Calculated properties

r²SCAN+rVV10 gives At1 Br2 Y1 (C2/m) a volume of the conventional unit cell (16 atoms) of 614.7 Å³.
PET-OMAD-S (machine-learned potential) gives Ba1 La1 Si4 (P2/m) a volume of the conventional unit cell (6 atoms) of 134.5 Å³.
PBE+U predicts that Ba2 Cr1 O9 P2 (P21/m) has a volume of the conventional unit cell of 406.8 Å³, a number of formula units Z of 2 and a volume per atom of 14.53 Å³.
rev-vdW-DF2 gives Ti3Nb3W2O16 (P-1) a volume of the conventional unit cell (Z = 1) of 270.5 Å³ and a volume per atom of 11.27 Å³.
PET-OMAD-S (machine-learned potential) predicts that C1 Hf4 N1 (Cmmm) has a volume of the conventional unit cell (12 atoms) of 186.1 Å³ and a volume per atom of 15.51 Å³.
rev-vdW-DF2 gives Al3 Ga1 S2 Se2 (Cm) a volume of the conventional unit cell of 379.9 Å³ and a number of atoms in the cell of 16.
HISS predicts that As2 Mo3 P1 (P-62c) has a volume of the conventional unit cell of 179.9 Å³, a number of atoms in the cell of 12 and a volume per atom of 14.99 Å³.
PBE+D3(BJ) predicts that Pt1 Se8 Ta2 W1 (P3m1) has a volume of the conventional unit cell (12 atoms) of 248.0 Å³ and a volume per atom of 20.66 Å³.
r2SCAN meta-GGA gives Bi3 Pt2 (R-3c) a volume of the conventional unit cell (hexagonal axes, Z = 6) of 780.3 Å³.
MACE-MPA-0 (machine-learned potential) predicts that Nb1 O6 Sb5 (I4/mmm) has a volume of the conventional unit cell of 402.2 Å³ and a number of formula units Z of 2.
MS2 predicts that Ir3 La1 (R-3m) has a volume of the conventional unit cell (hexagonal axes) of 650.9 Å³, a number of atoms in the cell of 36 and a volume per atom of 18.08 Å³.
PET-OMAD-S (machine-learned potential) predicts that P1 Ta1 (Pnma) has a volume of the conventional unit cell of 126.3 Å³ and a number of atoms in the cell of 8.
SevenNet-0 (machine-learned potential) gives In1 Ni2 Sb1 (Pmn21) a volume of the conventional unit cell of 132.5 Å³ and a number of formula units Z of 2.
AM05 gives ScAu2AgGa2 (P-3m1) a volume of the conventional unit cell of 102.8 Å³, a number of formula units Z of 1 and a volume per atom of 17.13 Å³.
r²SCAN+U predicts that Cr1 O12 P3 Ti1 Zn1 (R3c) has a volume of the conventional unit cell (hexagonal axes) of 1288 Å³, a number of atoms in the cell of 108 and a volume per atom of 11.93 Å³.
SevenNet-l3i5 (machine-learned potential) gives CoPd2NiAl4 (I4mm) a volume of the conventional unit cell (Z = 2) of 212.3 Å³.
r2SCAN meta-GGA predicts that O3 Pd1 Zn2 (P-4m2) has a volume of the conventional unit cell (12 atoms) of 144.7 Å³ and a volume per atom of 12.06 Å³.
r2SCAN meta-GGA predicts that Ga3 La2 Ni4 Zn1 (P-4m2) has a volume of the conventional unit cell (10 atoms) of 172.7 Å³.
DFT-LDA predicts that KTlS5 (Cm) has a volume of the conventional unit cell (14 atoms) of 334.8 Å³ and a volume per atom of 23.92 Å³.
r2SCAN meta-GGA gives Ag1 La8 Zn2 (C2/m) a volume of the conventional unit cell of 692.6 Å³ and a number of formula units Z of 2.
r²SCAN+U predicts that K2 Mn1 O6 Te1 (P-6m2) has a volume of the conventional unit cell of 263.2 Å³, a number of formula units Z of 2 and a volume per atom of 13.16 Å³.
PET-OMat-S (machine-learned potential) gives rock salt ScSb a volume of the conventional unit cell (Z = 4) of 204.7 Å³.
r²SCAN+rVV10 predicts that Cd5 Hg1 Te6 (P31m) has a volume of the conventional unit cell (Z = 1) of 415.8 Å³ and a volume per atom of 34.65 Å³.
HSE06 hybrid DFT gives Br1 Cs2 I1 (P4/mmm) a volume of the conventional unit cell of 183.6 Å³ and a number of formula units Z of 1.
optB88-vdW gives BaCa2Zn2CdSn (R3m) a volume of the conventional unit cell (hexagonal axes) of 598.7 Å³, a number of formula units Z of 3 and a volume per atom of 28.51 Å³.
GGA-PBEsol predicts that Al1 In1 Pt2 Ta2 (P-4m2) has a volume of the conventional unit cell (6 atoms) of 113.6 Å³.
r²SCAN+U predicts that Ag1 O2 Ti1 (C2/m) has a volume of the conventional unit cell (96 atoms) of 1249 Å³ and a volume per atom of 13.01 Å³.
HSEsol predicts that Hf2 O1 Ti2 (P-3m1) has a volume of the conventional unit cell (Z = 1) of 80.16 Å³.
r2SCAN meta-GGA gives CaZnN (P4/nmm) a volume of the conventional unit cell (6 atoms) of 93.78 Å³.
r2SCAN meta-GGA gives Ir1 Ni4 Ru1 Si6 (Pmm2) a volume of the conventional unit cell (12 atoms) of 144.2 Å³.
r2SCAN meta-GGA gives Al3 Co1 Mn6 (R-3m) a volume of the conventional unit cell (hexagonal axes) of 412.2 Å³ and a number of atoms in the cell of 30.
r²SCAN+rVV10 gives Nb3 S8 V1 (P-6m2) a volume of the conventional unit cell of 229.6 Å³, a number of atoms in the cell of 12 and a volume per atom of 19.13 Å³.